Compound, Space group, Method, Result
Ga2AlP3, C222, PET-MAD-S 1.6+D3(BJ) (machine-learned potential), unit cell volume 481.0 Å³; number of formula units Z 4
tetragonal CoYSi, "P4/nmm, #129", OFR2, unit cell volume 102.3 Å³; number of atoms in the cell 6
orthorhombic BiBaCs, "Pnma, #62", r2SCAN+rVV10, unit cell volume (12 atoms) 591.5 Å³; volume per atom 49.29 Å³
triclinic Al5Fe11O24, "P1, #1", DFT (r2SCAN), unit cell volume (40 atoms) 406.4 Å³
monoclinic GeSi2N4, "Pm, #6", GFN1-xTB (tight binding), unit cell volume 165.1 Å³; number of formula units Z 2
trigonal MgBi2Ba3O9, "P-3m1, #164", DFT (r2SCAN), unit cell volume 221.8 Å³; number of formula units Z 1; volume per atom 14.79 Å³
Na2WTcO6, P21/c, DFT (r2SCAN), unit cell volume 224.2 Å³; number of formula units Z 2; volume per atom 11.21 Å³
tetragonal Zn4PS2Cl, "I-4, #82", hybrid DFT (HSE06), unit cell volume 338.1 Å³; number of atoms in the cell 16; volume per atom 21.13 Å³
trigonal CdHgSTe, "P3m1, #156", DFT-PBEsol, unit cell volume 117.7 Å³; number of formula units Z 1
monoclinic WNbS4, "Cm, #8", PBE+D3(BJ), unit cell volume (Z = 2) 213.4 Å³
orthorhombic Al8P7As, "Pmm2, #25", GFN1-xTB (tight binding), unit cell volume (16 atoms) 343.2 Å³
Pd3Bi2S2, I213, DFT (r2SCAN), unit cell volume 590.2 Å³; number of formula units Z 4
rhombohedral PaOSeI, "R3m, #160", r2SCAN+rVV10, "unit cell volume (hexagonal axes, Z = 3) 291.2 Å³"
monoclinic PdNi3Fe4B8, "Cm, #8", DFT (r2SCAN), unit cell volume 257.5 Å³; number of atoms in the cell 32; volume per atom 8.046 Å³
tetragonal Mn2LiHS2, "I-4m2, #119", DFT (r2SCAN), unit cell volume (12 atoms) 195.1 Å³
Li2TiF6, P42/mnm, DFT (r2SCAN), unit cell volume (Z = 2) 189.7 Å³; volume per atom 10.54 Å³
rhombohedral VIn8Y7Te16, "R-3m, #166", HSEsol, unit cell volume (hexagonal axes) 3053 Å³; number of atoms in the cell 96; volume per atom 31.80 Å³
orthorhombic NiNbTi2, "Cmmm, #65", HSEsol, unit cell volume 119.5 Å³; number of formula units Z 2; volume per atom 14.94 Å³
cassiterite (SnO2), -, DFT (LDA), unit cell volume (6 atoms) 73.12 Å³
monoclinic HgTe, "Cm, #8", DFT-PBEsol, unit cell volume 417.5 Å³; number of formula units Z 6
orthorhombic RuWO4, "Cmmm, #65", DFT-PBEsol, unit cell volume 128.9 Å³; number of atoms in the cell 12; volume per atom 10.74 Å³
orthorhombic ZnLaCsTe3, "Cmcm, #63", DFT-PBEsol, unit cell volume 902.1 Å³; number of atoms in the cell 24; volume per atom 37.59 Å³
rock-salt CsF, Fm-3m, DFT (r2SCAN), unit cell volume 219.1 Å³; number of atoms in the cell 8; volume per atom 27.39 Å³
NaCl-type SnAs, -, DFT (r2SCAN), unit cell volume 190.1 Å³; number of atoms in the cell 8